Simulation summary

[r2SCAN meta-GGA] NbGe in Pnma, (210) surface: r2SCAN energy change on adsorption of H2 without dissociation = -0.29 eV